First-principles data

According to HISS, Al3PdHf2 in P63/mmc has a density of states within about 0.4 eV of the Fermi energy of 0.566 states/eV per atom.

At the LDA level, Cu2YLiP2 in P-3m1 shows a density of states within about 0.4 eV of the Fermi energy of 0.099 states/eV per atom.